Simulation summary

## Ba$_{8}$O$_{14}$PtSi$_{2}$ (space group C2/m, no. 12), electrons as charge carriers
HSE06 + SOC results
thermoelectric power at 600 K and a carrier density of 1e+18 cm⁻³: -727 μV K⁻¹
thermoelectric power at 600 K and a carrier density of 1e+19 cm⁻³: -529 μV K⁻¹
thermoelectric power at 600 K and a carrier density of 1e+20 cm⁻³: -329 μV K⁻¹
thermoelectric power at 600 K and a carrier density of 1e+21 cm⁻³: -116 μV K⁻¹

## ordered Hg$_{0.5}$Cd$_{0.5}$S (space group Pmn2$_{1}$, no. 31), valence-band holes
HSE06 + SOC results
thermoelectric power at 600 K and a carrier density of 1e+18 cm⁻³: 642 μV K⁻¹
thermoelectric power at 600 K and a carrier density of 1e+19 cm⁻³: 445 μV K⁻¹
thermoelectric power at 600 K and a carrier density of 1e+20 cm⁻³: 258 μV K⁻¹
thermoelectric power at 600 K and a carrier density of 1e+21 cm⁻³: 107 μV K⁻¹

## Ca$_{2}$O$_{7}$S$_{2}$ (space group P$\bar{1}$, no. 2), valence-band holes
r2SCAN + SOC results
remark: The holes are so heavy that they may hop rather than move in bands, which the calculation assumes
thermoelectric power at 600 K and a carrier density of 1e+18 cm⁻³: 756 μV K⁻¹
thermoelectric power at 600 K and a carrier density of 1e+19 cm⁻³: 558 μV K⁻¹
thermoelectric power at 600 K and a carrier density of 1e+20 cm⁻³: 360 μV K⁻¹
thermoelectric power at 600 K and a carrier density of 1e+21 cm⁻³: 162 μV K⁻¹

## strontium bismuth oxide Sr$_{5}$Bi$_{2}$O$_{2}$ (space group P4/mmm, no. 123), valence-band holes
r2SCAN + SOC results
remark: The undoped crystal's own electrons and holes change the coefficient by 10 μV/K or more up to 10¹⁸ per cm³ at 600 K and up to 10¹⁹ at 900 K, and the second set's often at heavier doping and lower temperature too. Those values hang on the gap, and on giving electrons and holes the same relaxation time. r2SCAN usually makes a gap too narrow. HSE06 gives these bands a gap of 0.63 eV
thermoelectric power at 600 K and a carrier density of 1e+18 cm⁻³: 399 μV K⁻¹
thermoelectric power at 600 K and a carrier density of 1e+19 cm⁻³: 235 μV K⁻¹
thermoelectric power at 600 K and a carrier density of 1e+20 cm⁻³: 112 μV K⁻¹

## AsAuSi (space group C2, no. 5), valence-band holes
r2SCAN + SOC results
remark: The undoped crystal's own electrons and holes change the coefficient by 10 μV/K or more up to 10¹⁸ per cm³ at 600 K and up to 10¹⁹ at 900 K, and the second set's often at heavier doping and lower temperature too. Those values hang on the gap, and on giving electrons and holes the same relaxation time. r2SCAN usually makes a gap too narrow. HSE06 gives these bands a gap of 0.78 eV
thermoelectric power at 600 K and a carrier density of 1e+18 cm⁻³: 548 μV K⁻¹
thermoelectric power at 600 K and a carrier density of 1e+19 cm⁻³: 401 μV K⁻¹
thermoelectric power at 600 K and a carrier density of 1e+20 cm⁻³: 223 μV K⁻¹
thermoelectric power at 600 K and a carrier density of 1e+21 cm⁻³: 90 μV K⁻¹

## bismuth indium tantalum oxide Bi$_{3}$InTa$_{4}$O$_{16}$ (space group P1, no. 1), electrons as charge carriers
r2SCAN + SOC results
thermoelectric power at 600 K and a carrier density of 1e+18 cm⁻³: -707 μV K⁻¹
thermoelectric power at 600 K and a carrier density of 1e+19 cm⁻³: -508 μV K⁻¹
thermoelectric power at 600 K and a carrier density of 1e+20 cm⁻³: -311 μV K⁻¹
thermoelectric power at 600 K and a carrier density of 1e+21 cm⁻³: -118 μV K⁻¹

## barium niobium oxide BaNbO$_{3}$ (space group P6$_{3}$/mmc, no. 194), electrons as charge carriers
HSE06 + SOC results
thermoelectric power at 600 K and a carrier density of 1e+18 cm⁻³: -641 μV K⁻¹
thermoelectric power at 600 K and a carrier density of 1e+19 cm⁻³: -449 μV K⁻¹
thermoelectric power at 600 K and a carrier density of 1e+20 cm⁻³: -258 μV K⁻¹
thermoelectric power at 600 K and a carrier density of 1e+21 cm⁻³: -100 μV K⁻¹

## ordered InAs$_{0.25}$P$_{0.75}$ (space group Amm2, no. 38), electrons as charge carriers
r2SCAN + SOC results
thermoelectric power at 600 K and a carrier density of 1e+18 cm⁻³: -244 μV K⁻¹
thermoelectric power at 600 K and a carrier density of 1e+19 cm⁻³: -96 μV K⁻¹

## InNbO4 (space group P2/c), holes
HSE06 + SOC results
thermoelectric power at 600 K and a carrier density of 1e+18 cm⁻³: 808 μV K⁻¹
thermoelectric power at 600 K and a carrier density of 1e+19 cm⁻³: 610 μV K⁻¹
thermoelectric power at 600 K and a carrier density of 1e+20 cm⁻³: 413 μV K⁻¹
thermoelectric power at 600 K and a carrier density of 1e+21 cm⁻³: 226 μV K⁻¹

## strontium magnesium copper antimonide Sr$_{3}$Mg$_{2}$Cu$_{2}$Sb$_{4}$ (space group P$\bar{3}$m1, no. 164), valence-band holes
HSE06 + SOC results
thermoelectric power at 600 K and a carrier density of 1e+18 cm⁻³: 392 μV K⁻¹
thermoelectric power at 600 K and a carrier density of 1e+19 cm⁻³: 208 μV K⁻¹
thermoelectric power at 600 K and a carrier density of 1e+20 cm⁻³: 74 μV K⁻¹

## mercury cadmium zinc telluride Hg$_{2}$Cd$_{2}$ZnTe$_{5}$ (space group I$\bar{4}$m2, no. 119), electrons as charge carriers
r2SCAN + SOC results
remark: The undoped crystal's own electrons and holes change the coefficient by 10 μV/K or more up to 10¹⁸ per cm³ at 600 K and up to 10¹⁸ at 900 K, and the second set's often at heavier doping and lower temperature too. Those values hang on the gap, and on giving electrons and holes the same relaxation time. r2SCAN usually makes a gap too narrow. HSE06 gives these bands a gap of 0.60 eV
thermoelectric power at 600 K and a carrier density of 1e+18 cm⁻³: -190 μV K⁻¹
thermoelectric power at 600 K and a carrier density of 1e+19 cm⁻³: -85 μV K⁻¹

## yttrium rhodium tin silicide Y$_{3}$Rh$_{9}$Sn$_{3}$Si$_{2}$ (space group P$\bar{6}$2m, no. 189), valence-band holes
HSE06 + SOC results
thermoelectric power at 600 K and a carrier density of 1e+18 cm⁻³: -10 μV K⁻¹
thermoelectric power at 600 K and a carrier density of 1e+19 cm⁻³: -10 μV K⁻¹
thermoelectric power at 600 K and a carrier density of 1e+20 cm⁻³: -8 μV K⁻¹
thermoelectric power at 600 K and a carrier density of 1e+21 cm⁻³: 5 μV K⁻¹

## lanthanum bismuth telluride La$_{3}$BiTe$_{3}$ (space group R$\bar{3}$, no. 148), valence-band holes
HSE06 + SOC results
thermoelectric power at 600 K and a carrier density of 1e+18 cm⁻³: 324 μV K⁻¹
thermoelectric power at 600 K and a carrier density of 1e+19 cm⁻³: 382 μV K⁻¹
thermoelectric power at 600 K and a carrier density of 1e+20 cm⁻³: 198 μV K⁻¹
thermoelectric power at 600 K and a carrier density of 1e+21 cm⁻³: 44 μV K⁻¹

## HIO3 (space group P212121), holes
r2SCAN + SOC results
thermoelectric power at 600 K and a carrier density of 1e+18 cm⁻³: 770 μV K⁻¹
thermoelectric power at 600 K and a carrier density of 1e+19 cm⁻³: 572 μV K⁻¹
thermoelectric power at 600 K and a carrier density of 1e+20 cm⁻³: 374 μV K⁻¹
thermoelectric power at 600 K and a carrier density of 1e+21 cm⁻³: 183 μV K⁻¹

## AlCsH$_{8}$N$_{4}$ (space group P4/n, no. 85), valence-band holes
HSE06 + SOC results
remark: The holes are so heavy that they may hop rather than move in bands, which the calculation assumes
thermoelectric power at 600 K and a carrier density of 1e+18 cm⁻³: 809 μV K⁻¹
thermoelectric power at 600 K and a carrier density of 1e+19 cm⁻³: 610 μV K⁻¹
thermoelectric power at 600 K and a carrier density of 1e+20 cm⁻³: 412 μV K⁻¹
thermoelectric power at 600 K and a carrier density of 1e+21 cm⁻³: 209 μV K⁻¹

## CaTa2O6 (space group Pm-3), holes
r2SCAN + SOC results
thermoelectric power at 600 K and a carrier density of 1e+18 cm⁻³: 828 μV K⁻¹
thermoelectric power at 600 K and a carrier density of 1e+19 cm⁻³: 630 μV K⁻¹
thermoelectric power at 600 K and a carrier density of 1e+20 cm⁻³: 432 μV K⁻¹
thermoelectric power at 600 K and a carrier density of 1e+21 cm⁻³: 236 μV K⁻¹

## Ag2MgSnTe4 (space group I-4), holes
HSE06 + SOC results
thermoelectric power at 600 K and a carrier density of 1e+18 cm⁻³: 560 μV K⁻¹
thermoelectric power at 600 K and a carrier density of 1e+19 cm⁻³: 364 μV K⁻¹
thermoelectric power at 600 K and a carrier density of 1e+20 cm⁻³: 185 μV K⁻¹
thermoelectric power at 600 K and a carrier density of 1e+21 cm⁻³: 68 μV K⁻¹

## yttrium gallium sulfide Y$_{3}$GaS$_{6}$ (space group Cmc2$_{1}$, no. 36), valence-band holes
HSE06 + SOC results
thermoelectric power at 600 K and a carrier density of 1e+18 cm⁻³: 686 μV K⁻¹
thermoelectric power at 600 K and a carrier density of 1e+19 cm⁻³: 489 μV K⁻¹
thermoelectric power at 600 K and a carrier density of 1e+20 cm⁻³: 297 μV K⁻¹
thermoelectric power at 600 K and a carrier density of 1e+21 cm⁻³: 143 μV K⁻¹

## Cu$_{2}$S (copper(I) sulfide) (space group P4$_{3}$2$_{1}$2, no. 96), electrons as charge carriers
r2SCAN + SOC results
remark: The undoped crystal's own electrons and holes change the coefficient by 10 μV/K or more up to 10¹⁸ per cm³ at 900 K, and the second set's often at heavier doping and lower temperature too. Those values hang on the gap, and on giving electrons and holes the same relaxation time. r2SCAN usually makes a gap too narrow
thermoelectric power at 600 K and a carrier density of 1e+18 cm⁻³: -430 μV K⁻¹
thermoelectric power at 600 K and a carrier density of 1e+19 cm⁻³: -240 μV K⁻¹
thermoelectric power at 600 K and a carrier density of 1e+20 cm⁻³: -108 μV K⁻¹

## BCaGaO$_{4}$ (space group Ccc2, no. 37), valence-band holes
HSE06 + SOC results
remark: The holes are so heavy that they may hop rather than move in bands, which the calculation assumes
thermoelectric power at 600 K and a carrier density of 1e+18 cm⁻³: 871 μV K⁻¹
thermoelectric power at 600 K and a carrier density of 1e+19 cm⁻³: 672 μV K⁻¹
thermoelectric power at 600 K and a carrier density of 1e+20 cm⁻³: 474 μV K⁻¹
thermoelectric power at 600 K and a carrier density of 1e+21 cm⁻³: 274 μV K⁻¹

## CuPt-type In$_{0.5}$Ga$_{0.5}$As, valence-band holes
HSE06 + SOC results
thermoelectric power at 600 K and a carrier density of 1e+18 cm⁻³: 440 μV K⁻¹
thermoelectric power at 600 K and a carrier density of 1e+19 cm⁻³: 319 μV K⁻¹
thermoelectric power at 600 K and a carrier density of 1e+20 cm⁻³: 166 μV K⁻¹
thermoelectric power at 600 K and a carrier density of 1e+21 cm⁻³: 68 μV K⁻¹

## AlNOZn (space group Pmc2$_{1}$, no. 26), valence-band holes
HSE06 + SOC results
thermoelectric power at 600 K and a carrier density of 1e+18 cm⁻³: 693 μV K⁻¹
thermoelectric power at 600 K and a carrier density of 1e+19 cm⁻³: 494 μV K⁻¹
thermoelectric power at 600 K and a carrier density of 1e+20 cm⁻³: 297 μV K⁻¹
thermoelectric power at 600 K and a carrier density of 1e+21 cm⁻³: 115 μV K⁻¹

## Ba$_{3}$Bi$_{2}$O$_{9}$Te (space group P$\bar{3}$c1, no. 165), valence-band holes
HSE06 + SOC results
thermoelectric power at 600 K and a carrier density of 1e+18 cm⁻³: 692 μV K⁻¹
thermoelectric power at 600 K and a carrier density of 1e+19 cm⁻³: 493 μV K⁻¹
thermoelectric power at 600 K and a carrier density of 1e+20 cm⁻³: 295 μV K⁻¹
thermoelectric power at 600 K and a carrier density of 1e+21 cm⁻³: 98 μV K⁻¹

## Ba2Mg3F10 (space group C2/m), electrons
HSE06 + SOC results
thermoelectric power at 600 K and a carrier density of 1e+18 cm⁻³: -495 μV K⁻¹
thermoelectric power at 600 K and a carrier density of 1e+19 cm⁻³: -300 μV K⁻¹
thermoelectric power at 600 K and a carrier density of 1e+20 cm⁻³: -126 μV K⁻¹

## copper cadmium gallium telluride CuCd$_{2}$GaTe$_{4}$ (space group I$\bar{4}$2m, no. 121), electrons as charge carriers
r2SCAN + SOC results
remark: The undoped crystal's own electrons and holes change the coefficient by 10 μV/K or more up to 10¹⁸ per cm³ at 900 K, and the second set's often at heavier doping and lower temperature too. Those values hang on the gap, and on giving electrons and holes the same relaxation time. r2SCAN usually makes a gap too narrow. HSE06 gives these bands a gap of 1.09 eV
thermoelectric power at 600 K and a carrier density of 1e+18 cm⁻³: -301 μV K⁻¹
thermoelectric power at 600 K and a carrier density of 1e+19 cm⁻³: -160 μV K⁻¹
thermoelectric power at 600 K and a carrier density of 1e+20 cm⁻³: -106 μV K⁻¹

## Al$_{2}$GeMgN$_{4}$ (space group I$\bar{4}$2m, no. 121), electrons as charge carriers
r2SCAN + SOC results
thermoelectric power at 600 K and a carrier density of 1e+18 cm⁻³: -504 μV K⁻¹
thermoelectric power at 600 K and a carrier density of 1e+19 cm⁻³: -315 μV K⁻¹
thermoelectric power at 600 K and a carrier density of 1e+20 cm⁻³: -170 μV K⁻¹
thermoelectric power at 600 K and a carrier density of 1e+21 cm⁻³: -61 μV K⁻¹

## silver scandium selenide AgScSe$_{2}$ (space group P$\bar{3}$m1, no. 164), electrons as charge carriers
HSE06 + SOC results
thermoelectric power at 600 K and a carrier density of 1e+18 cm⁻³: -658 μV K⁻¹
thermoelectric power at 600 K and a carrier density of 1e+19 cm⁻³: -460 μV K⁻¹
thermoelectric power at 600 K and a carrier density of 1e+20 cm⁻³: -268 μV K⁻¹
thermoelectric power at 600 K and a carrier density of 1e+21 cm⁻³: -111 μV K⁻¹

## ordered Ba$_{0.5}$Sr$_{0.5}$F$_{2}$ (space group I4$_{1}$/amd, no. 141), electrons as charge carriers
r2SCAN + SOC results
thermoelectric power at 600 K and a carrier density of 1e+18 cm⁻³: -499 μV K⁻¹
thermoelectric power at 600 K and a carrier density of 1e+19 cm⁻³: -303 μV K⁻¹
thermoelectric power at 600 K and a carrier density of 1e+20 cm⁻³: -128 μV K⁻¹

## In$_{2}$S$_{2}$Se (space group I4$_{1}$md, no. 109), electrons as charge carriers
HSE06 + SOC results
thermoelectric power at 600 K and a carrier density of 1e+18 cm⁻³: -420 μV K⁻¹
thermoelectric power at 600 K and a carrier density of 1e+19 cm⁻³: -229 μV K⁻¹
thermoelectric power at 600 K and a carrier density of 1e+20 cm⁻³: -80 μV K⁻¹

## MgBe2Te3 (space group Cc), holes
r2SCAN + SOC results
thermoelectric power at 600 K and a carrier density of 1e+18 cm⁻³: 571 μV K⁻¹
thermoelectric power at 600 K and a carrier density of 1e+19 cm⁻³: 375 μV K⁻¹
thermoelectric power at 600 K and a carrier density of 1e+20 cm⁻³: 193 μV K⁻¹
thermoelectric power at 600 K and a carrier density of 1e+21 cm⁻³: 66 μV K⁻¹

## ordered Sr$_{0.8}$Ca$_{0.2}$Te (space group I4/mmm, no. 139), electrons as charge carriers
r2SCAN + SOC results
thermoelectric power at 600 K and a carrier density of 1e+18 cm⁻³: -570 μV K⁻¹
thermoelectric power at 600 K and a carrier density of 1e+19 cm⁻³: -373 μV K⁻¹
thermoelectric power at 600 K and a carrier density of 1e+20 cm⁻³: -184 μV K⁻¹
thermoelectric power at 600 K and a carrier density of 1e+21 cm⁻³: -53 μV K⁻¹

## Ba4InNbO8 (space group Cmmm), electrons
HSE06 + SOC results
thermoelectric power at 600 K and a carrier density of 1e+18 cm⁻³: -639 μV K⁻¹
thermoelectric power at 600 K and a carrier density of 1e+19 cm⁻³: -442 μV K⁻¹
thermoelectric power at 600 K and a carrier density of 1e+20 cm⁻³: -253 μV K⁻¹
thermoelectric power at 600 K and a carrier density of 1e+21 cm⁻³: -114 μV K⁻¹